Computed values

compound  symmetry  system  functional  remark  result
trigonal Ni2LaMgSi2 (11-20)  P-3m1, #164  film thickness 8.2 Å  PBEsol+DMFT  -  largest long-lived d-shell local moment in the paramagnetic state 0.064 Bohr magnetons; largest unscreened (instantaneous) d-shell local moment 0.959 Bohr magnetons; quasiparticle mass renormalisation 1.122
tetragonal AlFeHf2  P4/mmm, #123  -  PBEsol  -  orbital magnetic moment μL of the most magnetic species 0.042 Bohr magnetons; Poisson's ratio (Voigt–Reuss–Hill average) 0.359; polycrystalline longitudinal sound velocity 4.188 km/s; polycrystalline transverse sound velocity 1.964 km/s; Debye characteristic temperature from elastic data 257.3 K
monoclinic CuAgO2  C2/m, #12  -  HSE06 with spin–orbit coupling  -  largest eigenvalue of the hole effective mass tensor 5.8 mₑ; hole density-of-states effective mass 4.4 mₑ; VB effective density of states at 300 K 2.3e+20 cm^-3
Sr8Co3Ru  Pm-3m  -  LDA  doubtful  net magnetic moment μ 0.16 μB/atom
orthorhombic Sn4Pt4Sc3  Immm, #71  -  r2SCAN  -  average imaginary part of the interband relative permittivity (800–2500 nm) 21
monoclinic Sn2ZnSr  P21/m, #11  -  r2SCAN  -  ρλ along the worst axis 53.4 ×10⁻¹⁶ Ω m²
CsRh3S5  C2/m  -  r2SCAN  -  me* 1.50 mₑ
Ag2TeS3  Cc  Nb on Te's site  r²SCAN with HSE06 band edges  -  unpaired-spin count for q = +1 0.00; unpaired-spin count for q = 0 1; unpaired-spin count for q = -1 0.00
monoclinic V2AlSe4  P21/m, #11  -  r²SCAN+rVV10  the magnetic order is undecided  net magnetic moment μ 0.30 μB/atom
trigonal PtHfS2Se2  P-3m1, #164  -  optB88-vdW  -  enthalpy of formation -1.12 eV atom⁻¹
C15H12F2O2  P-1  -  HSE06  -  computed band-gap energy 4.06 eV
HgCdS2  P3m1  -  PBEsol  -  average volume per atom 25.2 Å³/atom
monoclinic FeCaAs2  P21/m, #11  double counting: fixed, kelvin: 600  PBEsol+DMFT at 600 K with a fixed double counting, paramagnetic  -  paramagnetic DMFT band gap 0.0 eV; effective mass enhancement from dynamical mean-field theory 2.60; Sommerfeld coefficient γ per formula unit from DMFT 14.4 mJ/(mol K²); max. long-lived local moment mz (DMFT, PM phase) 1.30 Bohr magnetons; maximum root-mean-square z component of the instantaneous local moment in DMFT 2.18 Bohr magnetons
triclinic MoSrN3  P1, #1  sulfur at the nitrogen position, crystallographic site 1a located at 0.55, 0.87, 0.65  r²SCAN with HSE06 band edges  further charges may be stable  ε(+/0) − Ev 1.38 eV; donor ionization energy (+/0) 0.05 eV
rhombohedral ordered Sn0.125Ge0.875Te  R3m, #160  -  r²SCAN+rVV10 shifted to the HSE06 gap  -  n⊥c (λ = 589 nm) 5.39; refractive index at 589 nm for light polarized along c 6.09
orthorhombic Al2Ru3B2  Cmmm, #65  -  r2SCAN  -  magnitude of the B quadrupole coupling constant 0.446 MHz; maximum boron nuclear quadrupole resonance (NQR) frequency 0.229 MHz
tetragonal ZnAgMg4  I422, #97  -  r2SCAN  -  mean on-site force constant Φii of Mg 53 N/m; mean on-site force constant Φii of Ag 80 N/m; mean on-site force constant Φii of Zn 74 N/m
rhombohedral Mo2Ba3O9  R-3c, #167  silver interstitial  r²SCAN, against HSE06's band edges  -  donor energy level below the bottom of the conduction band 0.58 eV; deepest defect energy level (above the VBM or below the CBM, whichever is closer) 1.17 eV; defect acceptor level above the valence band edge 3.63 eV
TaS2  P63/mmc  -  r²SCAN+rVV10  -  Ta 5d partial density of states at the Fermi level per eV per Ta atom 1.22; S 3p partial density of states at the Fermi level per eV per S atom 0.17
C2H12FeN10O6  P-1  -  r²SCAN+rVV10  -  enthalpy of formation -0.48 eV atom⁻¹
monoclinic TaMgLaSrO6  Pc, #7  -  HSE06  -  average volume per atom 12.7 Å³/atom
monoclinic Bi3Ca6As  P21/c, #14  -  r²SCAN+rVV10  -  K/μ 2.25; longitudinal elastic wave velocity (vl) 3.43 km/s; transverse elastic wave velocity vt 1.81 km/s; average sound speed v_avg 2.03 km/s; Debye temperature 185 K; minimum lattice contribution to the thermal conductivity 0.37 W/m-K
tetragonal CuHfGe  I4/mmm, #139  -  r2SCAN  -  absorptive part of the interband relative permittivity at 0.5 eV 27; absorptive part of the interband relative permittivity at 0.75 eV 24; absorptive part of the interband relative permittivity at 1 eV 17; absorptive part of the interband relative permittivity at 1.25 eV 16; absorptive part of the interband relative permittivity at 1.5 eV 16; absorptive part of the interband relative permittivity at 2 eV 19
orthorhombic AlRhTm  Pnma, #62  -  r2SCAN  metallic, and in good metals electrons carry most of the heat  K/μ 3.13; longitudinal elastic wave velocity (vl) 4.39 km/s; transverse elastic wave velocity vt 2.08 km/s; average sound speed v_avg 2.34 km/s; Debye temperature 264 K; minimum lattice contribution to the thermal conductivity 0.68 W/m-K
orthorhombic Cu5AgNi2 (110)  Pmm2, #25  film thickness 6.2 Å  HSE06  -  computed band-gap energy 0.00 eV
tetragonal Ni2LaS4  I41/a, #88  -  PBEsol  -  C11 82.77 GPa; C12 55.63 GPa; C13 83.32 GPa; C33 219.4 GPa; C44 20.40 GPa; highest spin moment of any atom 0.273 Bohr magnetons
tetragonal Ga2Ta3  P4/mbm, #127  -  r2SCAN  -  ρa(300 K) 25 μΩ·cm; resistivity ρc at T = 300 K 11 μΩ·cm
C14H15NO5  P1  -  r²SCAN+rVV10  -  distance between the nearest hydrogen and oxygen atoms 1.02 Å; distance between the nearest hydrogen and nitrogen atoms 1.03 Å; distance between the nearest carbon and hydrogen atoms 1.08 Å; distance between the nearest carbon and oxygen atoms 1.21 Å; nearest-neighbour C–C distance 1.36 Å
monoclinic GaAu2  P21/m, #11  -  r2SCAN  -  ρλ along the worst axis 13.1 ×10⁻¹⁶ Ω m²
Pt2SnO6  Pm  -  HSE06  -  average volume per atom 12.7 Å³/atom
Zn8SeTe7  Pmm2  -  PBEsol  doubtful  optical extinction coefficient at a wavelength of 589 nm 0.247; optical extinction coefficient at a wavelength of 193 nm 2.529
K3Mo2Br9  P63/m  -  r²SCAN+U+rVV10  -  TCW -260 K